AgFeP2O7 in P21/c | r2SCAN+U | ratio of bulk modulus to shear modulus 2.16 | longitudinal sound velocity v_L 5.95 km/s | transverse sound velocity 3.18 km/s | mean acoustic wave velocity 3.55 km/s | Debye temperature θ_D 463 K | κ_min 1.3 W/(m·K)